Compound, Symmetry, Method, Result
Fe2Pt3Pd7, C2/m, r²SCAN+rVV10, cell volume V (24 atoms) 347.1 Å³
Fe2SiO5, I41/amd, r2SCAN meta-GGA, volume of the conventional unit cell (32 atoms) 359.7 Å³